r2SCAN+rVV10 gives Na2Cu(C3H2O3N3)4·6H2O [P-1] a unit-cell volume (Z = 1) of 577.9 Å³. r2SCAN+D4 gives CuN3 [I41/a] a unit cell volume of 375.0 Å³ and a number of atoms in the cell of 32. r2SCAN gives Al2Ge3O9 [P-1] a conventional cell volume of 255.1 Å³ and a number of formula units Z of 2. r2SCAN predicts that SrYNi2P2 [P63/mmc] has a unit cell volume of 220.0 Å³ and a number of atoms in the cell of 12. r2SCAN predicts that BaFeCoAs2 [I-4m2] has a cell volume V of 207.6 Å³ and a number of formula units Z of 2. mBEEF predicts that K4PdPtH4 [Cmmm] has a conventional cell volume (20 atoms) of 430.4 Å³. r2SCAN gives C15 NbCo2 a volume of the unit cell (24 atoms) of 311.3 Å³. r2SCAN+rVV10 gives Nb3CoAl3Ge2 [P-62m] a unit cell volume (9 atoms) of 135.4 Å³. r2SCAN predicts that LiMn2Te3 [P6322] has a volume of the unit cell (Z = 2) of 288.2 Å³. MACE-MPA-0 (machine-learned potential) predicts that V3Cr4 [R-3] has a cell volume (hexagonal axes, Z = 6) of 519.9 Å³ and a volume per atom of 12.38 Å³. PBEsol predicts that ZrVC2 [R3m] has a unit cell volume (hexagonal axes, Z = 3) of 161.4 Å³ and a volume per atom of 13.45 Å³. PET-OMat-S (machine-learned potential) gives CaMnO2 [R-3m] (remark: not the ground state) a cell volume (hexagonal axes) of 152.1 Å³, a number of atoms in the cell of 12 and a volume per atom of 12.68 Å³. r2SCAN gives TiGe2O6 [C2] a unit-cell volume of 270.4 Å³ and a number of formula units Z of 2. r2SCAN predicts that Y3ScO6 [R-3] has a cell volume V (hexagonal axes) of 846.0 Å³ and a number of atoms in the cell of 60. PBE predicts that Sn2STe [Pm] has a unit-cell volume of 121.4 Å³ and a number of atoms in the cell of 4. r2SCAN gives CuPdTe [Pnma] a unit cell volume (12 atoms) of 220.6 Å³. r2SCAN+rVV10 predicts that Sb3AsS6 [R3m] has a unit cell volume (hexagonal axes, Z = 3) of 698.4 Å³. r2SCAN predicts that PtCu [P-6m2] has a unit cell volume of 27.32 Å³ and a number of formula units Z of 1. r2SCAN gives CaNi2Zn3 [P6/mmm] a volume of the conventional unit cell of 92.22 Å³, a number of formula units Z of 1 and a volume per atom of 15.37 Å³. PET-OMat-S (machine-learned potential) predicts that Ti2VAlN2 [Imm2] has a cell volume V (Z = 2) of 142.0 Å³. HSEsol gives Zn16Si16CSb31 [C2] a unit cell volume of 3342 Å³ and a number of atoms in the cell of 128. SCAN+rVV10 predicts that LaCo2Ag [P4/mmm] (remark: doubtful: it relaxed to a cell whose proportions differ from the given one's by over 8%) has a unit cell volume of 74.89 Å³ and a number of atoms in the cell of 4. MACE-MPA-0 (machine-learned potential) predicts that YInSi2O7 [C2] has a unit cell volume (22 atoms) of 284.0 Å³ and a volume per atom of 12.91 Å³. PBEsol gives MnLa2C2 [I4/mmm] a volume of the conventional unit cell (Z = 2) of 184.9 Å³.